Calculated properties

At the DFT-r2SCAN level, Pd₂InSb (P6̄m2, no. 187) shows a bare conduction-electron plasma energy Ep of 6.51 eV, an unscreened plasma energy (minimum over polarisation directions) of 4.71 eV, a lowest bulk plasmon energy of 13.49 eV, a LSPR quality factor −ε′/ε″ (λ = 633 nm) of 0.18, an opaque-surface solar absorptance α_sol of 35 % and a T_lum (film thickness 10 nm) of 29 %.

According to DFT-r2SCAN, ZrTiSbP (P6₃mc, no. 186) has a bare conduction-electron plasma energy Ep of 2.30 eV, an unscreened plasma energy (minimum over polarisation directions) of 2.15 eV, a lowest bulk plasmon energy of 18.41 eV, an opaque-surface solar absorptance α_sol of 48 %, a T_lum (film thickness 10 nm) of 27 % and a width of the energy range where the principal components of Re ε differ in sign of 0.00 eV.

According to DFT-r2SCAN, Sc₄Co₃Ni (P4/mmm, no. 123) has a bare conduction-electron plasma energy Ep of 4.70 eV, an unscreened plasma energy (minimum over polarisation directions) of 4.63 eV, a lowest bulk plasmon energy of 13.77 eV, an opaque-surface solar absorptance α_sol of 49 %, a T_lum (film thickness 10 nm) of 30 % and a width of the energy range where the principal components of Re ε differ in sign of 0.00 eV.

At the r²SCAN+rVV10 level, Ag2AsTeS4 (P1) shows a bare conduction-electron plasma energy Ep of 2.17 eV, an unscreened plasma energy (minimum over polarisation directions) of 0.60 eV, a lowest bulk plasmon energy of 17.33 eV, an interband threshold energy Eib of 0.53 eV, an opaque-surface solar absorptance α_sol of 73 % and a T_lum (film thickness 10 nm) of 61 %.

According to DFT-r2SCAN, Sc₂Zr (Cmcm, no. 63) has a bare conduction-electron plasma energy Ep of 2.88 eV, an unscreened plasma energy (minimum over polarisation directions) of 2.09 eV, a lowest bulk plasmon energy of 8.18 eV, a LSPR quality factor −ε′/ε″ (λ = 633 nm) of 0.04, an opaque-surface solar absorptance α_sol of 43 % and a T_lum (film thickness 10 nm) of 21 %.

At the DFT-r2SCAN level, BaCu4F12 (Im-3m) shows a bare conduction-electron plasma energy Ep of 2.11 eV, a lowest bulk plasmon energy of 2.77 eV, an optical transparency window width ΔE above the plasmon of 8.12 eV, an opaque-surface solar absorptance α_sol of 64 %, a T_lum (film thickness 10 nm) of 69 % and a mean ε2 over 800–2500 nm (interband only, no Drude term) of 1.2.

According to DFT-r2SCAN, ScRh₆Ir (P4/mmm, no. 123) has a bare conduction-electron plasma energy Ep of 5.46 eV, a lowest bulk plasmon energy of 9.50 eV, a LSPR quality factor −ε′/ε″ (λ = 633 nm) of 0.71, an opaque-surface solar absorptance α_sol of 24 %, a T_lum (film thickness 10 nm) of 12 % and a width of the energy range where the principal components of Re ε differ in sign of 0.00 eV.

According to DFT-r2SCAN, ordered Zr₂.₅Ti₀.₅In₂ (P4/mmm, no. 123) has a bare conduction-electron plasma energy Ep of 3.97 eV, an unscreened plasma energy (minimum over polarisation directions) of 2.28 eV, a lowest bulk plasmon energy of 14.56 eV, an opaque-surface solar absorptance α_sol of 45 %, a T_lum (film thickness 10 nm) of 24 % and a width of the energy range where the principal components of Re ε differ in sign of 0.00 eV.

According to DFT-r2SCAN, BaSrPdAu (F4̄3m, no. 216) has a bare conduction-electron plasma energy Ep of 4.32 eV, a lowest bulk plasmon energy of 1.20 eV, an optical transparency window width ΔE above the plasmon of 0.00 eV, an opaque-surface solar absorptance α_sol of 49 %, a T_lum (film thickness 10 nm) of 29 % and a mean ε2 over 800–2500 nm (interband only, no Drude term) of 4.2.

At the DFT-r2SCAN level, LaAg8In3 (P3m1) shows a bare conduction-electron plasma energy Ep of 3.48 eV, a lowest bulk plasmon energy of 9.61 eV, a LSPR quality factor −ε′/ε″ (λ = 633 nm) of 1.0, an opaque-surface solar absorptance α_sol of 25 %, a T_lum (film thickness 10 nm) of 24 % and a width of the energy range where the principal components of Re ε differ in sign of 0.00 eV.

At the DFT-r2SCAN level, Mg₂Pt₃Zn (P3̄m1, no. 164) shows a bare conduction-electron plasma energy Ep of 6.99 eV, an unscreened plasma energy (minimum over polarisation directions) of 6.90 eV, a lowest bulk plasmon energy of 16.77 eV, a LSPR quality factor −ε′/ε″ (λ = 633 nm) of 0.70, an opaque-surface solar absorptance α_sol of 29 % and a T_lum (film thickness 10 nm) of 32 %.

According to DFT-r2SCAN, W₅Mo (Cmmm, no. 65) has a bare conduction-electron plasma energy Ep of 7.27 eV, an opaque-surface solar absorptance α_sol of 38 %, a T_lum (film thickness 10 nm) of 16 % and a mean ε2 over 800–2500 nm (interband only, no Drude term) of 21.